Calculated properties

According to r2SCAN+rVV10, VOSe in P3m1 has a d ln μ/d ln V of the magnetic moment μ of 0.28 and a bulk modulus of elasticity of 37.4 GPa.
At the r2SCAN meta-GGA level, ordered Ti3In0.5Ga0.5 in Pm-3 shows a d ln μ/d ln V of the magnetic moment μ of 3.54.